Compound & Symmetry & Method & Remark & Result \\
\hline
HfZr2C3 & P-3m1 & r2SCAN+rVV10+SOC & - & volume of the conventional unit cell 76.75 Å³; number of atoms in the cell 6 \\
AlTa$_2$O$_6$ & P2$_1$/c & r2SCAN meta-GGA & - & volume of the conventional unit cell (36 atoms) 386.3 Å³; volume per atom 10.73 Å³ \\
chalcopyrite LiAlTe$_2$ & - & r2SCAN meta-GGA & - & volume of the conventional unit cell 482.7 Å³; number of atoms in the cell 16; volume per atom 30.17 Å³ \\
ordered KTa$_{0.5}$Nb$_{0.5}$O$_3$ & P4/mmm & DFT-LDA & - & volume of the conventional unit cell (10 atoms) 123.6 Å³ \\
NbCrCSi & Pmm2 & DFT (PBEsol) & - & volume of the conventional unit cell 48.17 Å³; number of atoms in the cell 4 \\
TaTiNb$_4$Si$_4$ & P4/m & PET-OMat-S (machine-learned potential) & - & volume of the conventional unit cell 158.8 Å³; number of formula units Z 1 \\
Sn$_4$PSe$_3$ & P2/c & r2SCAN+rVV10 & - & volume of the conventional unit cell (16 atoms) 402.6 Å³; volume per atom 25.16 Å³ \\
CuInO$_2$ & P3m1 & DFT (PBEsol) & - & volume of the conventional unit cell 53.92 Å³; number of atoms in the cell 4; volume per atom 13.48 Å³ \\
Li$_2$PtPdZn$_4$ & R$\bar{3}$m & MACE-MPA-0 (machine-learned potential) & - & volume of the conventional unit cell (hexagonal axes, 24 atoms) 341.9 Å³ \\
Nb$_3$In & Pm$\bar{3}$n & MS0 & - & volume of the conventional unit cell (8 atoms) 147.8 Å³ \\
Bi$_4$Sb$_2$S$_2$Te$_7$ & P1 & rVV10 & - & volume of the conventional unit cell 502.1 Å³; number of atoms in the cell 15; volume per atom 33.47 Å³ \\
TiRuFeGe & F-43m & r2SCAN meta-GGA & - & volume of the conventional unit cell (Z = 4) 206.1 Å³; volume per atom 12.88 Å³ \\
TaW$_2$ZrSe$_6$S$_2$ & Pm & GFN1-xTB (tight binding) & doubtful: it relaxed to a cell whose proportions differ from the given one's by over 8% & volume of the conventional unit cell 230.3 Å³; number of atoms in the cell 12 \\
LuYO$_3$ & P2/m & DFT (PBEsol) & - & volume of the conventional unit cell (Z = 2) 128.8 Å³; volume per atom 12.88 Å³ \\
Cd$_2$La$_2$CuAgP$_4$ & Cm & HSE12 & - & volume of the conventional unit cell 439.1 Å³; number of atoms in the cell 20 \\
AgYCl$_6$ & C2 & r2SCAN+rVV10 & - & volume of the conventional unit cell (16 atoms) 444.2 Å³ \\